First-principles data

SrSiO3 [Pm-3m], Sr vacancy | r²SCAN with HSE06 band edges | emission FWHM at 300 K for electron capture in charge state -1: 0.73 eV
BaY₄Si₅O₁₇ [P2₁/m], substitutional Zr impurity at the Y site, site 4f at 0.35 0.66 0.02 | r²SCAN with HSE06 band edges | spectral width of the emission at T = 300 K (h⁺ capture, initial q = 0): 0.77 eV
Lu₄Zr₃O₁₂ [P1], Zr interstitial | r²SCAN with HSE06 band edges | spectral width of the emission at T = 300 K (h⁺ capture, initial q = +3): 0.67 eV
Pb3GeO5 [P21], Bi on Pb's site, site 2a at 0.48 0.25 0.05 | r²SCAN with HSE06 band edges | spectral width of the emission at T = 300 K (h⁺ capture, initial q = 0): 0.67 eV